First-principles data

[r2SCAN] ε-diiron nitride (remark: In frozen waves, with the same functional and other k-points, the mode nearest to the one at 231 cm⁻¹ lies at 216, so that frequency is doubtful; In frozen waves, with the same functional and other k-points, the mode nearest to the one at 572 cm⁻¹ lies at 600, so that frequency is doubtful): highest mode slope = 4.7 cm-1/GPa, highest mode Gruneisen parameter = 1.38, least Gruneisen parameter of modes from 50 cm-1 = 0.6, bulk modulus = 169 GPa; vs measured: Fe2N (ζ, Pbcn): bulk modulus = 162 GPa
[r2SCAN+rVV10] platinum(IV) sulfide (#166): highest mode slope = 4.7 cm-1/GPa, highest mode Gruneisen parameter = 0.39, least Gruneisen parameter of modes from 50 cm-1 = 0.08, bulk modulus = 28 GPa
[r2SCAN] C4Ta3Ti (#221): highest mode slope = 3.0 cm-1/GPa, highest mode Gruneisen parameter = 1.54, least Gruneisen parameter of modes from 50 cm-1 = 1.4, bulk modulus = 323 GPa
[r2SCAN] AsCaPt (#109): highest mode slope = 5.0 cm-1/GPa, highest mode Gruneisen parameter = 1.83, least Gruneisen parameter of modes from 50 cm-1 = -0.5, bulk modulus = 90 GPa
[r2SCAN+U] O4WY (#65): highest mode slope = 5.1 cm-1/GPa, highest mode Gruneisen parameter = 1.17, least Gruneisen parameter of modes from 50 cm-1 = -9.7, bulk modulus = 190 GPa
[r2SCAN+rVV10] In2SeS2 (I41md): highest mode slope = 9.8 cm-1/GPa, highest mode Gruneisen parameter = 0.57, least Gruneisen parameter of modes from 50 cm-1 = -0.1, bulk modulus = 20 GPa
[r2SCAN] K2O2Pd (#71): highest mode slope = 5.9 cm-1/GPa, highest mode Gruneisen parameter = 0.68, least Gruneisen parameter of modes from 50 cm-1 = 0.62, bulk modulus = 60 GPa
[r2SCAN] Ca(N3)2 (Fddd): highest mode slope = 7.9 cm-1/GPa, highest mode Gruneisen parameter = 0.17, least Gruneisen parameter of modes from 50 cm-1 = -4.8, bulk modulus = 48 GPa; vs measured: bulk modulus = 31 GPa
[r2SCAN+rVV10] manganese phosphorus trisulfide (#12): highest mode slope = 4.9 cm-1/GPa, highest mode Gruneisen parameter = 0.23, least Gruneisen parameter of modes from 50 cm-1 = 0.05, bulk modulus = 27 GPa
[r2SCAN] Cl3H6O6Rb3Te (#167): highest mode slope = -6.9 cm-1/GPa, highest mode Gruneisen parameter = -0.03, least Gruneisen parameter of modes from 50 cm-1 = -1.4, bulk modulus = 17 GPa
[r2SCAN] AgBa3O6Sb (#167): highest mode slope = 5.6 cm-1/GPa, highest mode Gruneisen parameter = 0.88, least Gruneisen parameter of modes from 50 cm-1 = 0.56, bulk modulus = 95 GPa
[r2SCAN] DyLiS2 (#166): highest mode slope = 6.2 cm-1/GPa, highest mode Gruneisen parameter = 1.07, least Gruneisen parameter of modes from 50 cm-1 = 0.91, bulk modulus = 51 GPa
[r2SCAN] ErRu2Ge2 (I4/mmm): highest mode slope = 2.8 cm-1/GPa, highest mode Gruneisen parameter = 1.41, least Gruneisen parameter of modes from 50 cm-1 = 0.4, bulk modulus = 152 GPa
[r2SCAN] ZrAl4C4 (P-3m1): highest mode slope = 5.8 cm-1/GPa, highest mode Gruneisen parameter = 1.23, least Gruneisen parameter of modes from 50 cm-1 = 0.3, bulk modulus = 185 GPa
[r2SCAN] Zn2Ge3O8 (P4332): highest mode slope = 5.2 cm-1/GPa, highest mode Gruneisen parameter = 1.10, least Gruneisen parameter of modes from 50 cm-1 = -0.7, bulk modulus = 163 GPa
[r2SCAN+rVV10] CdMg2Se4Zn (#121): highest mode slope = 6.8 cm-1/GPa, highest mode Gruneisen parameter = 1.27, least Gruneisen parameter of modes from 50 cm-1 = -2.0, bulk modulus = 55 GPa